We ran r2SCAN meta-GGA on tetragonal MnPd4Pt4 (space group I4/mmm, no. 139) and found that its shear modulus μ is 69 GPa and its Young's modulus is 187 GPa.